Calculated properties

Crystal & Space group & Method & Spin splitting of the valence band [meV] & Linear-in-k valence-band spin-splitting parameter [eV Å] & Conduction-band spin splitting Δc [meV] & Spin-splitting parameter α of the conduction band [eV Å] \\
\hline
Pb2CdBr6 & P-3 & r2SCAN + SOC & 0.00 & 0.00 & 0.00 & 0.00 \\